First-principles data

Formula; Symmetry; Method; Result
La2GeO4Se; Pbcm; DFT (r2SCAN); "Ge 4p orbital occupancy per atom 1.0; occupied Ge 4p band centre relative to the VBM -6.05 eV; O 2p orbital occupancy per atom 4.9; occupied O 2p band centre relative to the VBM -4.40 eV; Se 4p orbital occupancy per atom 4.7; occupied Se 4p band centre relative to the VBM -1.31 eV"
Cu3Ge; Imm2; DFT (r2SCAN); "Cu 3d orbital occupancy per atom 9.8; DOS-weighted average of E − EF over occupied Cu 3d states -3.39 eV; Ge 4s orbital occupancy per atom 1.5; DOS-weighted average of E − EF over occupied Ge 4s states -9.15 eV; Ge 4p orbital occupancy per atom 3.2; DOS-weighted average of E − EF over occupied Ge 4p states -4.66 eV"
tetragonal Sr₂Pd₃CuSb₄; P4̄m2; DFT (r2SCAN); "Pd 4d orbital occupancy per atom 9.4; DOS-weighted average of E − EF over occupied Pd 4d states -3.35 eV; Cu 3d orbital occupancy per atom 9.8; DOS-weighted average of E − EF over occupied Cu 3d states -2.96 eV; Sb 5s orbital occupancy per atom 1.7; DOS-weighted average of E − EF over occupied Sb 5s states -9.59 eV"
CsIn(CO3)2; R-3; DFT (r2SCAN); "C 2p orbital occupancy per atom 1.4; occupied C 2p band centre relative to the VBM -5.91 eV; O 2p orbital occupancy per atom 4.8; occupied O 2p band centre relative to the VBM -3.05 eV"
C16H12BrNO5S; P-1; r²SCAN+rVV10; "C 2p orbital occupancy per atom 2.7; occupied C 2p band centre relative to the VBM -5.01 eV; H 1s orbital occupancy per atom 0.7; occupied H 1s band centre relative to the VBM -5.60 eV; O 2p orbital occupancy per atom 4.6; occupied O 2p band centre relative to the VBM -3.90 eV"
orthorhombic AuSc₆S₄; Cmcm; DFT (r2SCAN); "Au 5d orbital occupancy per atom 9.5; DOS-weighted average of E − EF over occupied Au 5d states -5.14 eV; Sc 3d orbital occupancy per atom 1.9; DOS-weighted average of E − EF over occupied Sc 3d states -2.85 eV; S 3p orbital occupancy per atom 4.8; DOS-weighted average of E − EF over occupied S 3p states -5.57 eV"
monoclinic KNiAl₂(PO₄)₃·2H₂O; C2/c; r²SCAN+U; "H 1s orbital occupancy per atom 0.4; occupied H 1s band centre relative to the VBM -7.09 eV; P 3p orbital occupancy per atom 1.1; occupied P 3p band centre relative to the VBM -5.40 eV; O 2p orbital occupancy per atom 5.1; occupied O 2p band centre relative to the VBM -3.23 eV"
MgZn2WO6; R3; DFT (r2SCAN); "Zn 3d orbital occupancy per atom 9.9; occupied Zn 3d band centre relative to the VBM -4.57 eV; W 5d orbital occupancy per atom 3.0; occupied W 5d band centre relative to the VBM -4.76 eV; O 2p orbital occupancy per atom 5.1; occupied O 2p band centre relative to the VBM -2.81 eV"
orthorhombic C₃H₁₀CdCl₂O₂S; Pna2₁; r²SCAN+rVV10; "O 2p orbital occupancy per atom 4.9; occupied O 2p band centre relative to the VBM -3.34 eV; S 3p orbital occupancy per atom 2.7; occupied S 3p band centre relative to the VBM -4.06 eV; Cl 3p orbital occupancy per atom 5.7; occupied Cl 3p band centre relative to the VBM -1.23 eV"
La2FePt3As4; P-4m2; DFT (r2SCAN); "La 5d orbital occupancy per atom 2.2; DOS-weighted average of E − EF over occupied La 5d states -3.12 eV; La 4f orbital occupancy per atom 0.2; DOS-weighted average of E − EF over occupied La 4f states -2.01 eV; Fe 3d orbital occupancy per atom 6.7; DOS-weighted average of E − EF over occupied Fe 3d states -2.63 eV"
orthorhombic KCuPu₂Te₄; Cmcm; r²SCAN+rVV10; "K 3p orbital occupancy per atom 6.0; occupied K 3p band centre relative to the VBM -14.26 eV; Cu 3d orbital occupancy per atom 9.8; occupied Cu 3d band centre relative to the VBM -2.27 eV; Pu 6d orbital occupancy per atom 2.2; Pu 5f orbital occupancy per atom 5.4"
tetragonal La₂CoGaBi; P4/mmm; r²SCAN+rVV10; "La 5d orbital occupancy per atom 2.2; DOS-weighted average of E − EF over occupied La 5d states -2.46 eV; La 4f orbital occupancy per atom 0.2; DOS-weighted average of E − EF over occupied La 4f states -1.63 eV; Co 3d orbital occupancy per atom 7.9; DOS-weighted average of E − EF over occupied Co 3d states -2.09 eV"
triclinic C₁₄H₁₄B₂N₂O₁₂Pt; P1̄; r²SCAN+rVV10; "N 2p orbital occupancy per atom 2.8; occupied N 2p band centre relative to the VBM -7.07 eV; H 1s orbital occupancy per atom 0.5; occupied H 1s band centre relative to the VBM -7.25 eV; Pt 5d orbital occupancy per atom 8.4; occupied Pt 5d band centre relative to the VBM -1.79 eV"
tetragonal Ni₈In₂P; P4/mmm; DFT (r2SCAN); "Ni 3d orbital occupancy per atom 8.9; DOS-weighted average of E − EF over occupied Ni 3d states -1.72 eV; In 5s orbital occupancy per atom 1.3; DOS-weighted average of E − EF over occupied In 5s states -6.72 eV; In 5p orbital occupancy per atom 2.5; DOS-weighted average of E − EF over occupied In 5p states -3.87 eV"
C17H14Cu2I2NP; P-1; r²SCAN+rVV10; "N 2p orbital occupancy per atom 3.2; occupied N 2p band centre relative to the VBM -5.68 eV; H 1s orbital occupancy per atom 0.7; occupied H 1s band centre relative to the VBM -6.93 eV; Cu 3d orbital occupancy per atom 9.8; occupied Cu 3d band centre relative to the VBM -1.68 eV"
rhombohedral Ca₄PdAu₂; R3̄m; DFT (r2SCAN); "Pd 4d orbital occupancy per atom 9.7; DOS-weighted average of E − EF over occupied Pd 4d states -2.83 eV; Au 5d orbital occupancy per atom 9.8; DOS-weighted average of E − EF over occupied Au 5d states -4.98 eV"
monoclinic FePdCu; P2₁/m; DFT (r2SCAN); "Fe 3d orbital occupancy per atom 6.6; DOS-weighted average of E − EF over occupied Fe 3d states -3.14 eV; Pd 4d orbital occupancy per atom 9.4; DOS-weighted average of E − EF over occupied Pd 4d states -3.45 eV; Cu 3d orbital occupancy per atom 9.7; DOS-weighted average of E − EF over occupied Cu 3d states -2.85 eV"
tetragonal Sc₂IrPt; P4/mmm; DFT (r2SCAN); "Sc 3d orbital occupancy per atom 1.8; DOS-weighted average of E − EF over occupied Sc 3d states -3.14 eV; Ir 5d orbital occupancy per atom 8.1; DOS-weighted average of E − EF over occupied Ir 5d states -3.00 eV; Pt 5d orbital occupancy per atom 9.0; DOS-weighted average of E − EF over occupied Pt 5d states -3.99 eV"
hexagonal Mg₂Sn₃O₈; P6₃mc; DFT (r2SCAN); "Sn 5s orbital occupancy per atom 0.7; occupied Sn 5s band centre relative to the VBM -6.04 eV; Sn 5p orbital occupancy per atom 0.9; occupied Sn 5p band centre relative to the VBM -3.46 eV; O 2p orbital occupancy per atom 5.1; occupied O 2p band centre relative to the VBM -2.06 eV"
monoclinic U₂(PO₄)₃; Cc; r²SCAN+U; "U 6d orbital occupancy per atom 1.5; occupied U 6d band centre relative to the VBM -5.92 eV; U 5f orbital occupancy per atom 2.5; occupied U 5f band centre relative to the VBM -2.27 eV; P 3p orbital occupancy per atom 1.0; occupied P 3p band centre relative to the VBM -6.97 eV"
monoclinic Cu₃Ag₂Ga₈; P2/m; DFT (r2SCAN); "Ga 4p orbital occupancy per atom 2.2; DOS-weighted average of E − EF over occupied Ga 4p states -3.92 eV"
orthorhombic LaPtIn₄; Cmcm; DFT (r2SCAN); "La 5d orbital occupancy per atom 2.2; DOS-weighted average of E − EF over occupied La 5d states -2.42 eV; La 4f orbital occupancy per atom 0.2; DOS-weighted average of E − EF over occupied La 4f states -1.38 eV; Pt 5d orbital occupancy per atom 9.0; DOS-weighted average of E − EF over occupied Pt 5d states -3.66 eV"
monoclinic MnSc₂Se₂S₂; Cm; DFT (r2SCAN); "Mn 3d orbital occupancy per atom 5.3; occupied Mn 3d band centre relative to the VBM -3.00 eV; Sc 3d orbital occupancy per atom 1.6; Se 4p orbital occupancy per atom 4.8; occupied Se 4p band centre relative to the VBM -2.41 eV; S 3p orbital occupancy per atom 4.9"
Fe6IrPt; P4/mmm; DFT (r2SCAN); "Fe 3d orbital occupancy per atom 6.7; DOS-weighted average of E − EF over occupied Fe 3d states -2.98 eV; Ir 5d orbital occupancy per atom 8.1; DOS-weighted average of E − EF over occupied Ir 5d states -3.61 eV; Pt 5d orbital occupancy per atom 9.0; DOS-weighted average of E − EF over occupied Pt 5d states -4.50 eV"
monoclinic SrMn(PO₄)₂; C2/m; r²SCAN+U; "Mn 3d orbital occupancy per atom 4.7; occupied Mn 3d band centre relative to the VBM -4.27 eV; P 3p orbital occupancy per atom 1.0; occupied P 3p band centre relative to the VBM -5.03 eV; O 2p orbital occupancy per atom 5.0; occupied O 2p band centre relative to the VBM -2.85 eV"
orthorhombic Y₃Zn₂Al₃; Cmcm; DFT (r2SCAN); "Y 4d orbital occupancy per atom 2.2; DOS-weighted average of E − EF over occupied Y 4d states -1.76 eV; Zn 3d orbital occupancy per atom 9.9; DOS-weighted average of E − EF over occupied Zn 3d states -7.39 eV; Al 3p orbital occupancy per atom 2.7; DOS-weighted average of E − EF over occupied Al 3p states -2.14 eV"
Sr4PtAg3; Pmm2; DFT (r2SCAN); "Pt 5d orbital occupancy per atom 9.5; DOS-weighted average of E − EF over occupied Pt 5d states -2.56 eV; Ag 4d orbital occupancy per atom 9.9; DOS-weighted average of E − EF over occupied Ag 4d states -5.09 eV"
K3Fe2Se4; Pnma; r²SCAN+rVV10; "K 3p orbital occupancy per atom 6.0; occupied K 3p band centre relative to the VBM -13.74 eV; Fe 3d orbital occupancy per atom 6.3; occupied Fe 3d band centre relative to the VBM -3.33 eV; Se 4p orbital occupancy per atom 5.1; occupied Se 4p band centre relative to the VBM -2.11 eV"
hexagonal Zr₅Sb₃; P6₃/mcm; DFT (r2SCAN); "Zr 4d orbital occupancy per atom 3.3; DOS-weighted average of E − EF over occupied Zr 4d states -2.08 eV; Sb 5s orbital occupancy per atom 1.4; DOS-weighted average of E − EF over occupied Sb 5s states -10.55 eV; Sb 5p orbital occupancy per atom 3.6; DOS-weighted average of E − EF over occupied Sb 5p states -3.95 eV"
hexagonal TiNbB₄; P6/mmm; DFT (r2SCAN); "Ti 3d orbital occupancy per atom 2.9; DOS-weighted average of E − EF over occupied Ti 3d states -3.62 eV; Nb 4d orbital occupancy per atom 4.1; DOS-weighted average of E − EF over occupied Nb 4d states -4.48 eV; B 2p orbital occupancy per atom 2.5; DOS-weighted average of E − EF over occupied B 2p states -5.88 eV"
trigonal La₂Pd₄GaSn; P3̄m1; DFT (r2SCAN); "Ga 4s orbital occupancy per atom 1.2; DOS-weighted average of E − EF over occupied Ga 4s states -6.63 eV; Ga 4p orbital occupancy per atom 2.1; DOS-weighted average of E − EF over occupied Ga 4p states -2.66 eV; Sn 5s orbital occupancy per atom 1.3; DOS-weighted average of E − EF over occupied Sn 5s states -7.94 eV"
ScPt3; P63/mmc; DFT (r2SCAN); "Sc 3d orbital occupancy per atom 1.9; DOS-weighted average of E − EF over occupied Sc 3d states -2.92 eV; Pt 5d orbital occupancy per atom 8.9; DOS-weighted average of E − EF over occupied Pt 5d states -3.35 eV"